DFT results

With PBEsol+DMFT, we obtain for tetragonal ZrCoGe (P4/nmm) a γ of 8.928 mJ/(mol K²).
With PBEsol+DMFT, we obtain for CoRuAgCu (Pmm2) a γ of 52.24 mJ/(mol K²).
With PBEsol+DMFT, we obtain for tetragonal NbCo$_{3}$Ge$_{2}$ (P4/mmm) a γ of 21.618 mJ/(mol K²).
Calculations on the tetragonal Ta$_{2}$NbO$_{6}$(001) surface (P4$_{2}$/mnm) (film 13.0 angstroms in thickness) with PBEsol+DMFT yield a γ of 14.481 mJ/(mol K²).